Simulation summary

Task: estimate the r2SCAN meta-GGA result for Pd7InBi2P2 (space group I4/mmm).
Answer: states at Fermi level with spin-orbit coupling 0.32 per eV per atom

Task: estimate the r²SCAN with spin–orbit coupling result for Ra3Te2Se (space group P-3m1).
Answer: valence spin splitting 0.00 meV, valence spin splitting coefficient α 0.00 eV Å, conduction spin splitting 0.00 meV and conduction spin splitting coefficient α 0.00 eV Å

Task: estimate the r²SCAN+rVV10 result for double perovskite Cs2AgAuCl6 (space group I4/mmm).
Answer: electron density of states mass 2.4 m_e, effective density of conduction states at 300 K 9.4e+19 per cm³, distance to the next conduction band 3.43 eV, hole mass 0.49 m_e, hole density of states mass 1.4 m_e and effective density of valence states at 300 K 4e+19 per cm³

Task: estimate the r²SCAN+U result for Mn2AsPO7 (space group Cm).
Answer: electron mass (at 17° from a) 0.45 m_e, electron mass (at 17° from the normal to the ab plane) 0.50 m_e and electron mass (along b) 0.52 m_e

Q: What does r2SCAN meta-GGA give for Pt9InAl2 (space group P4/mmm)?
A: The mean Bader charge (Pt) is -0.61 e, the mean Bader charge (In) is 1.12 e and the mean Bader charge (Al) is 2.18 e.

Q: What does PET-OMat-S (machine-learned potential) give for RbKCa2P2 (space group P4mm)?
A: The shear modulus (Hill average) is 10.30 GPa, the Young's modulus (Hill average) is 26.92 GPa, the elastic constant C11 is 46.92 GPa, the elastic constant C12 is 5.52 GPa, the elastic constant C13 is 16.48 GPa and the elastic constant C33 is 38.55 GPa.

Q: What does DFT-LDA give for Zn_Bi in Bi2Si3O9 (space group P63/m) (1 in every 4 substituted) (remark: doubtful: it includes the strain energy of another functional's geometry)?
A: The substitution energy is 2.37 eV.

Task: estimate the r2SCAN meta-GGA result for LaYMg2Ni8 (space group R3m).
Answer: plasma frequency 3.04 eV, rms Fermi velocity 3.05 ×10⁵ m/s, resistivity times mean free path 17.9 ×10⁻¹⁶ Ω m², lowest plasma frequency 2.96 eV, highest plasma frequency 3.07 eV and resistivity times mean free path along best axis 17.4 ×10⁻¹⁶ Ω m²